DFT results

HSE gives Ga₂MgS₄ (#15) (r2SCAN-optimized structure) (remark: on the structure from r²SCAN, of the electrons alone, at long wavelengths) a refractive index of 2.24 and a linear birefringence of 0.0758.
B3LYP gives bromargyrite (AgBr) (remark: of the electrons alone, at long wavelengths) a refractive index of 2.15 and a linear birefringence of 0.000. Measurements on it find a refractive index of 2.252 (cubic, 293 K).
r²SCAN predicts that orthorhombic LaGaO3 (Pnma) (on the r2SCAN+rVV10 structure) (remark: of the electrons alone, at long wavelengths) has a refractive index of 2.15 and a linear birefringence of 0.0377.
r²SCAN predicts that Be₃Se₄Zn (#215) has a refractive index of 2.403.
PBE+D3 gives wurtzite BeO (P63mc) (remark: of the electrons alone, at long wavelengths) a refractive index of 1.76 and a linear birefringence of 0.0183. Measurements on it find a refractive index of 1.719 (bromellite (wurtzite type), at 589 nm) and a size of the birefringence of 0.015 (bromellite, at 589 nm).
r²SCAN, of the electrons alone, at long wavelengths gives O₂SrZn (#62) a refractive index of 1.969 and a linear birefringence of 0.049.
HSE06, on the structure from r²SCAN+U, of the electrons alone, at long wavelengths predicts that columbite-type MnO₆V₂ has a refractive index of 2.597 and a linear birefringence of 0.249.
r²SCAN gives kyawthuite (BiSbO4) (C2/c) (on the r2SCAN+rVV10 structure) (remark: of the electrons alone, at long wavelengths) a refractive index of 2.24 and a linear birefringence of 0.103.